| Crystal | Space group | Functional | Result |
|---|---|---|---|
| Ba3Ca2Mg2Au4 | P-3m1 | DFT (r2SCAN) | energy above the convex hull 91 meV/atom; cohesive energy per atom 3.07 eV/atom; DOS(EF) 0.54 per eV per atom; band value of the electronic specific heat coefficient 14.1 mJ/(mol K²); theoretical density 6.21 g/cm3; formation energy with SOC -0.589 eV/atom |
| tetragonal La2MgZn4Ga3 | P-4m2, tetragonal | DFT (r2SCAN) | energy above the convex hull 8 meV/atom; cohesive energy per atom 2.92 eV/atom; DOS(EF) 0.33 per eV per atom; band value of the electronic specific heat coefficient 7.8 mJ/(mol K²); theoretical density 6.37 g/cm3 |